DFT results

Formula, Symmetry, Theory, Formation energy [eV/atom]
NiCu5Sn2, No. 38, MACE-MPA-0 (machine-learned potential), -0.03